{"formula": "Cs2AgF3", "sg": "Immm", "xc": "vdW-DF3-opt1", "energy of formation [eV/atom]": -2.19}
{"formula": "AlN3SiSr", "sg": "P21, #4", "xc": "DFT (r2SCAN)", "rms displacement at 298 K (Si, a) [Å]": 0.052, "rms displacement at 298 K (Si, b) [Å]": 0.052, "rms displacement at 298 K (Si, c) [Å]": 0.054, "rms displacement at 298 K (N, a) [Å]": 0.071, "rms displacement at 298 K (N, b) [Å]": 0.065, "rms displacement at 298 K (N, c) [Å]": 0.070}